Calculated properties

DFT-PBE gives hexagonal close-packed Ir a unit cell volume of 29.17 Å³, a number of atoms in the cell of 2 and a volume per atom of 14.58 Å³.
DFT-r2SCAN gives Ti2Ru in I4/mmm a cell volume (6 atoms) of 91.02 Å³.
DFT-r2SCAN predicts that Ag2CaGeS2Se2 in Fmm2 has a cell volume (32 atoms) of 806.6 Å³.
r²SCAN+rVV10 gives tetragonal CaLaTe2 in P4/mmm, #123 a unit cell volume (Z = 1) of 131.8 Å³ and a volume per atom of 32.94 Å³.
DFT-HSE06 gives rhombohedral Ag6TeSe6 in R-3m, #166 a cell volume (hexagonal axes) of 945.0 Å³ and a number of formula units Z of 3.
DFT-r2SCAN predicts that orthorhombic TlSr7Mg16O24 in Fmmm, #69 has a volume of the conventional unit cell (192 atoms) of 2348 Å³.
PBE+D3 gives orthorhombic BaTi4O9 in Pmmn, #59 a volume of the unit cell (28 atoms) of 349.7 Å³.
DFT-PBEsol predicts that trigonal CsHgScF6 in P312, #149 has a volume of the unit cell (9 atoms) of 186.5 Å³.
r²SCAN+rVV10 predicts that orthorhombic Cd4Se3S in Pmn2_1, #31 has a conventional cell volume of 440.3 Å³ and a number of formula units Z of 2.
r²SCAN+rVV10+SOC predicts that rhombohedral ordered ZrW0.5Mo1.5 in R-3m, #166 has a conventional cell volume (hexagonal axes, 18 atoms) of 326.9 Å³.
PET-MAD-S 1.6 (machine-learned potential) predicts that rhombohedral CaSrSTe in R3m, #160 has a volume of the conventional unit cell (hexagonal axes) of 357.6 Å³, a number of formula units Z of 3 and a volume per atom of 29.80 Å³.
DFT-PBE gives cubic perovskite EuPdH3 a unit cell volume (5 atoms) of 55.10 Å³.
DFT-r2SCAN gives cubic Pb2ZnTeO6 in Fm-3m, #225 a cell volume (40 atoms) of 512.8 Å³ and a volume per atom of 12.82 Å³.
HSE06+D3 gives orthorhombic N in C222_1, #20 (remark: doubtful: two programs disagree under rVV10) a cell volume V (8 atoms) of 169.5 Å³.
r²SCAN+rVV10 gives tetragonal Ca3Pd2 in I4/mmm, #139 a cell volume (Z = 2) of 252.3 Å³.
PET-OMat-S (machine-learned potential) predicts that cubic FeIrAl2 in Fm-3m, #225 has a unit cell volume (16 atoms) of 205.0 Å³.
r²SCAN+rVV10 gives tetragonal Ga2SiSe in I-42d, #122 a conventional cell volume (16 atoms) of 366.2 Å³.
PET-OMat-S (machine-learned potential) gives Cd2Zn3SSe4 in R3m a unit cell volume (hexagonal axes, 30 atoms) of 759.7 Å³.
PET-OMat-S (machine-learned potential) gives rhombohedral SrSnS2 in R-3m, #166 a cell volume (hexagonal axes, Z = 3) of 322.3 Å³.
PET-OMAD-S (machine-learned potential) predicts that hcp Pt has a conventional cell volume (2 atoms) of 30.20 Å³.
GFN1-xTB (tight binding) predicts that monoclinic B6N3As2P in Cm, #8 has a cell volume V of 222.3 Å³ and a number of atoms in the cell of 24.
PBEsol+D3(BJ) predicts that monoclinic C7H3F2Sb in P2_1/m, #11 has a unit cell volume (26 atoms) of 323.0 Å³.
LDA+U predicts that Cs2AuCuO4 in Amm2 has a unit cell volume of 341.5 Å³, a number of atoms in the cell of 16 and a volume per atom of 21.34 Å³.
DFT-PBE gives hexagonal RbNi3Sn5 in P6/mmm, #191 a conventional cell volume (9 atoms) of 233.5 Å³.
DFT-HSE06 gives monoclinic Ge2Te5 in C2/m, #12 a unit-cell volume (14 atoms) of 461.9 Å³.
rVV10 predicts that monoclinic GaTe in C2/m, #12 has a unit-cell volume (Z = 12) of 752.6 Å³ and a volume per atom of 31.36 Å³.
vdW-DF2 predicts that K2CdCl4 in I4/mmm has a volume of the unit cell of 453.6 Å³ and a number of atoms in the cell of 14.
DFT-HSE06 predicts that monoclinic Sr2ScTaO6 in C2/m, #12 has a volume of the conventional unit cell of 261.2 Å³ and a number of atoms in the cell of 20.
r²SCAN+rVV10 predicts that tetragonal Sr2Ag4SnSb3 in P-4m2, #115 has a unit cell volume of 255.1 Å³ and a number of atoms in the cell of 10.
vdW-DF2 predicts that SrAl2S4 in Cccm has a cell volume (Z = 4) of 705.2 Å³.
HSEsol gives tetragonal Li3PSe4 in I-42m, #121 a volume of the conventional unit cell (Z = 2) of 357.4 Å³.
r²SCAN+rVV10 gives trigonal InGa3Se3S in P3m1, #156 a unit-cell volume of 198.9 Å³ and a number of formula units Z of 1.